Simulation summary

crystal  space group  method  result
Cl2In32S31Te15  Cm, monoclinic  DFT-r2SCAN  unit cell volume 5174 Å³; number of formula units Z 2
Ta3Sb  Pm-3n  PET-OMAD-S (machine-learned potential)  unit-cell volume (Z = 2) 143.8 Å³
BGe2Nb  R3m, rhombohedral  PET-OMat-S (machine-learned potential)  unit cell volume (hexagonal axes, Z = 3) 186.9 Å³
InAu2Al2P5  C2221  DFT-PBEsol  unit cell volume (40 atoms) 856.6 Å³
Cu5Ni3  Fmmm, orthorhombic  EAM (force field)  volume of the conventional unit cell 367.4 Å³; number of formula units Z 4
B2 AlCo  Pm-3m, cubic  EAM (force field)  cell volume V 26.15 Å³; number of formula units Z 1
Br2CsIn  R-3m, rhombohedral  r2SCAN+rVV10+SOC  volume of the unit cell (hexagonal axes, 12 atoms) 490.2 Å³
ScInO3  Pmn21  DFT-r2SCAN  unit cell volume (20 atoms) 221.9 Å³; volume per atom 11.10 Å³
Au2Al2S3Te  C2  PET-OMat-S (machine-learned potential)  unit cell volume 382.2 Å³; number of formula units Z 2
C2FeN7Sr6  P21212, orthorhombic  DFT-r2SCAN  unit-cell volume 561.9 Å³; number of atoms in the cell 32
PdSc4  I4/mmm, tetragonal  r2SCAN+rVV10  unit cell volume (Z = 2) 220.5 Å³; volume per atom 22.05 Å³
CsCuNd2Se4  Cmcm, orthorhombic  DFT-r2SCAN  cell volume (Z = 4) 936.0 Å³; volume per atom 29.25 Å³
CoSn  P63/mmc, hexagonal  SOGGA  conventional cell volume (4 atoms) 65.09 Å³; volume per atom 16.27 Å³
CSi  Imm2, orthorhombic  DFT-HSE06  unit-cell volume (12 atoms) 129.5 Å³
Mg3Nb2O8  C2/m  MACE-MPA-0 (machine-learned potential)  cell volume (26 atoms) 322.0 Å³
rutile-type CrO2  -  DFT-r2SCAN  unit-cell volume 56.46 Å³; number of atoms in the cell 6
CuLa6Se5  C2/m, monoclinic  r2SCAN+D4  unit cell volume (24 atoms) 678.3 Å³
BiCo2Y5  I4/mcm, tetragonal  DFT-PBEsol  unit cell volume 765.1 Å³; number of formula units Z 4
Fe3MnTiZr  R3m, rhombohedral  DFT-r2SCAN  unit cell volume (hexagonal axes) 257.9 Å³; number of formula units Z 3
In2IClBr4  P1  HSE06+D3  unit-cell volume 269.5 Å³; number of formula units Z 1
AlMoRu2  Fm-3m, cubic  DFT-PBE  conventional cell volume (16 atoms) 230.0 Å³
alpha-CsPbI3  Pm-3m  DFT-PBEsol  conventional cell volume 244.8 Å³; number of atoms in the cell 5
CdO4Sc2  P-42m, tetragonal  DFT (LDA)  unit cell volume 109.2 Å³; number of formula units Z 1
CaTiO3  R-3  DFT-PBEsol  cell volume (hexagonal axes, Z = 6) 359.5 Å³